Simulation summary

## P-43m Cu3TaS4(110) on Pmc21 AlGaN2(100) [wurtzite (11-20)]
r2SCAN+rVV10 results
d_min (film–substrate): 1.89 Å

## Sr(001) in contact with Mo-terminated MoC(0001) (tungsten carbide structure)
r2SCAN+rVV10 results
ideal work of separation (W_sep): 1.63 J/m²
W_ad (capped at 2γ_metal): 0.84 J/m²
contact angle (CA): 0 °
interfacial separation: 2.92 Å

## Ba2SrBN3 (P4/mmm), (110) surface plane, Ba2SrBN3-terminated, with Ba2SrBN3 beneath, from the bulk band edges
r²SCAN results
E_vac − E_CBM: 1.1 eV

## Sc11TiO16 (I4/mmm)
r²SCAN results
modulus of rigidity (G): 122 GPa
Young's modulus E: 304 GPa

## CsLa3Ir3Si10 (Pmmn)
r²SCAN results
formation energy: -0.8 eV per atom

## C12H12FeO6 (P2_1/c)
r2SCAN+rVV10 results
Pugh ratio (K/G): 2.21
P-wave velocity V_P: 5.39 km s⁻¹
v_t: 2.86 km s⁻¹
v_m: 3.20 km s⁻¹
Debye temperature: 454 K
minimum lattice thermal conductivity κ_min: 1.4 W/mK

## Mg14CuAl (P-6m2)
r²SCAN results
mean Bader atomic volume of magnesium: 11.7 Å3
mean Bader atomic volume of copper: 43.0 Å3
mean Bader atomic volume of aluminum: 54.7 Å3

## LaY2AlC (P4/mmm)
r²SCAN results
DOS-weighted average of E − E_F over occupied Al 3p states: -0.95 eV
carbon 2p occupation number per atom: 3.3
DOS-weighted average of E − E_F over occupied C 2p states: -1.84 eV

## CsRbLi2Hg2Te4 (Cmm2)
PET-MAD-S 1.6 (machine-learned potential) results
formation energy: -0.9 eV per atom

## YSc2ZrN4 (R3m)
r²SCAN results
visible light transmittance of a 10 nm film: 88 %
spectral extent of optical hyperbolicity: 0.06 eV
average interband contribution to Im(ε) in the 800–2500 nm range: 12

## Cs4CdF6 (R-3c)
r²SCAN results
mean Bader atomic volume of cesium: 35.2 Å3
mean Bader atomic volume of cadmium: 13.9 Å3
mean Bader atomic volume of fluorine: 16.6 Å3

## SrCu3Ru4O12 (Im-3)
r²SCAN results
DOS at E_F: 0.31 per eV per atom